## ZrCoZn4 in Pmma, #51
DFT-r2SCAN results
principal EFG component V_zz at the Zr site: -1.98 ×10²¹ V/m²
asymmetry parameter of the electric field gradient at Zr: 0.06
abs(C_Q) for Zr: 8.41 MHz
highest Zr NQR frequency: 2.52 MHz
principal EFG component V_zz at the Co site: 4.59 ×10²¹ V/m²
asymmetry parameter of the electric field gradient at Co: 0.05

## SrCr2(P2O7)2 in P-1, #2, (-112) facet, O-terminated, with a half-occupied layer of O and O beneath, from the bulk band edges
r2SCAN+U results
VBM depth below vacuum: 8.04 eV

## NaAsTeO6 in P-31c, #163
DFT-r2SCAN results
number of 4s electrons per arsenic atom in filled states: 0.7
centre of gravity of the occupied As 4s states with respect to the top of the valence band: -9.09 eV
number of 4p electrons per arsenic atom in filled states: 1.2
centre of gravity of the occupied As 4p states with respect to the top of the valence band: -4.89 eV
number of 5s electrons per tellurium atom in filled states: 0.8
centre of gravity of the occupied Te 5s states with respect to the top of the valence band: -9.28 eV

## CuTaNbS4 in P3m1, #156
r2SCAN+rVV10 results
reflectance at 450 nm: 35 %
reflectance at 550 nm: 35 %
reflectance at 633 nm: 36 %
reflectance at 650 nm: 36 %

## BiZnO2F in P21/m, #11
r2SCAN+rVV10 results
number of 6s electrons per bismuth atom in filled states: 1.7
centre of gravity of the occupied Bi 6s states with respect to the top of the valence band: -8.28 eV
number of 6p electrons per bismuth atom in filled states: 1.4
centre of gravity of the occupied Bi 6p states with respect to the top of the valence band: -3.41 eV
number of 3d electrons per zinc atom in filled states: 9.9
centre of gravity of the occupied Zn 3d states with respect to the top of the valence band: -4.28 eV

## YMgRu in P21/c, #14, ruthenium-99 Mössbauer spectra
DFT-r2SCAN results
chemical isomer shift of Ru relative to ruthenium metal: 0.14 mm/s
signed quadrupole coupling constant (QCC) of Ru: 0.34 mm/s
principal EFG component V_zz at the Ru site: 4.34 ×10²¹ V/m²
asymmetry parameter of the electric field gradient at Ru: 0.37

## Ag2Au8Al3 in Cmmm, #65
DFT-r2SCAN results
Bader volume averaged over Ag sites: 18.8 Å³
Bader volume averaged over Au sites: 23.4 Å³
Bader volume averaged over Al sites: 5.8 Å³

## Mo2Rh4Pt3 in C2/m, #12
DFT-r2SCAN results
principal EFG component V_zz at the Mo site: 2.70 ×10²¹ V/m²
asymmetry parameter of the electric field gradient at Mo: 0.20
abs(C_Q) for Mo: 1.43 MHz
highest Mo NQR frequency: 0.427 MHz

## K2Cr2US6 in C2/m, #12
DFT-r2SCAN results
effective mass of electrons along the crystallographic a axis: 0.82 m_0
b-axis electron effective mass: 0.84 m_0
electron effective mass perpendicular to the ab plane: 7.1 m_0

## La2YC6 in C2/m, #12
optB86b-vdW results
theoretical density: 5.16 g/cm^3
decomposition energy ΔE_d (compound minus competing phases): 24 meV atom⁻¹
DOS at the Fermi level: 0.32 per eV per atom

## Pt4Ag in I4/mmm
DFT-r2SCAN results
bulk resistivity times mean free path along the axis where the product is largest: 12.9 ×10⁻¹⁶ Ω m²
transport spin polarization: 12 %

## CsMg3ZnBiAs2 in Pmm2, #25
sX-LDA results
computed direct gap E_g,dir: 0.737 eV

## Ba2Bi2S5 in C2/m, #12
r2SCAN+SOC results
remark: The undoped crystal's own electrons and holes change the coefficient by 10 μV/K or more up to 10¹⁸ per cm³ at 900 K, and the second set's often at heavier doping and lower temperature too. Those values hang on the gap, and on giving electrons and holes the same relaxation time. r2SCAN usually makes a gap too narrow. HSE06 gives these bands a gap of 1.28 eV
intrinsic S at T = 600 K (DOS scattering model): -131 μV/K
intrinsic S at T = 900 K (DOS scattering model): -52 μV/K

## V4ZnC2S in P-6m2, #187
DFT-r2SCAN results
principal EFG component V_zz at the S site: 2.01 ×10²¹ V/m²
asymmetry parameter of the electric field gradient at S: 0.00
abs(C_Q) for S: 3.38 MHz
highest S NQR frequency: 1.69 MHz

## HfPd3Pt4 in Immm, #71
DFT-r2SCAN results
interband part of Im ε(ω) at a photon energy of 0.5 eV: 84
interband part of Im ε(ω) at a photon energy of 0.75 eV: 67
interband part of Im ε(ω) at a photon energy of 1 eV: 56
interband part of Im ε(ω) at a photon energy of 1.25 eV: 41
interband part of Im ε(ω) at a photon energy of 1.5 eV: 33
interband part of Im ε(ω) at a photon energy of 2 eV: 27

## TiV2PdN in P4/mmm
DFT-r2SCAN results
plasma energy ħω_p: 2.45 eV
rms Fermi velocity ⟨v_F²⟩^(1/2): 2.71 ×10⁵ m/s
resistivity–mean free path product (ρλ): 25.5 ×10⁻¹⁶ Ω m²
smallest intraband plasma frequency: 1.96 eV
ω_p,max: 3.20 eV
ρ × λ (best axis): 16.4 ×10⁻¹⁶ Ω m²